When YLuO3 (space group P6_3/mmc, #194) is calculated with r2SCAN, the mean Bader charge (Lu) is 2.14 e, the mean Bader charge (Y) is 2.26 e and the mean Bader charge (O) is -1.46 e.